Calculated properties

At the r²SCAN level, La2LuAlO6 (P21/c) (on the lattice of La2LuScO6) shows a frequency of the lowest Γ-point optical mode (negative values denote imaginary frequencies) of 71.50 cm-1, an average ε_∞ of 4.336 and a directionally averaged long-wavelength refractive index of 2.082.

At the GGA-PBEsol level, magnesium gallium selenide (I-42m) shows a frequency of the lowest Γ-point optical mode (negative values denote imaginary frequencies) of 76.94 cm-1.

At the GGA-PBEsol level, HfNb2Si2C5 (R3m) shows a frequency of the lowest Γ-point optical mode (negative values denote imaginary frequencies) of 36.42 cm-1.

According to HSE, HfPdAgAl (F-43m) (at 5 GPa) has a frequency of the lowest Γ-point optical mode (negative values denote imaginary frequencies) of 108.1 cm-1.

According to GGA-PBEsol, D019 Ti3Ga has a frequency of the lowest Γ-point optical mode (negative values denote imaginary frequencies) of 133.4 cm-1.

At the GGA-PBEsol level, ordered AlAs0.5Sb0.5 (P-4m2) (-1.2% biaxial strain in the (001) plane) shows a frequency of the lowest Γ-point optical mode (negative values denote imaginary frequencies) of 71.38 cm-1, an average lattice thermal conductivity at room temperature of 36.95 W/m-K, a lattice contribution to the thermal conductivity normal to the c axis at room temperature of 37.77 W/m-K, a c-axis lattice thermal conductivity at room temperature of 35.30 W/m-K and an average κ_L at room temperature (isotopically pure) of 37.55 W/m-K.

According to DFT-LDA, ordered Mg0.5Cd0.5O (R3m) has a frequency of the lowest Γ-point optical mode (negative values denote imaginary frequencies) of 84.24 cm-1.

According to r²SCAN, chalcopyrite-type CuPN2 has a frequency of the lowest Γ-point optical mode (negative values denote imaginary frequencies) of 121.0 cm-1, an average lattice thermal conductivity at room temperature of 16.21 W/m-K, a lattice contribution to the thermal conductivity normal to the c axis at room temperature of 14.85 W/m-K, a c-axis lattice thermal conductivity at room temperature of 18.95 W/m-K and an average κ_L at room temperature (isotopically pure) of 16.28 W/m-K.

According to MACE-MPA-0 (machine-learned potential), Fe2Ni5Zn (I4/mmm) has a frequency of the lowest Γ-point optical mode (negative values denote imaginary frequencies) of 125.1 cm-1.

According to GGA-PBEsol, FeCo3Pd2 (P2/m) has a frequency of the lowest Γ-point optical mode (negative values denote imaginary frequencies) of 77.28 cm-1.

At the GGA-PBEsol level, ordered CaTe0.2Se0.8 (Immm) (at 0.5 GPa) shows a frequency of the lowest Γ-point optical mode (negative values denote imaginary frequencies) of 65.57 cm-1, an average ε_∞ of 6.116 and a directionally averaged long-wavelength refractive index of 2.473.

According to r²SCAN, CuSc2O (R3m) has a frequency of the lowest Γ-point optical mode (negative values denote imaginary frequencies) of 146.2 cm-1.